Within DFT-r2SCAN, hexagonal Lu5Si3C (P63/mcm) is found to have a ⟨ε2^inter⟩ (800–2500 nm) of 24. Within DFT-r2SCAN, LaAuZn2Ge (Imm2) is found to have a ⟨ε2^inter⟩ (800–2500 nm) of 22.